DFT results

Within AM05, Ta6W5Ru (Immm) is found to have a density of states within about 0.4 eV of the Fermi level of 0.564 states/eV per atom.